Computed values

According to r²SCAN, Ti4SiSn (C2/m) has a λep of 0.407 and an average distance an electron travels between collisions at 300 K of 3.474 nm.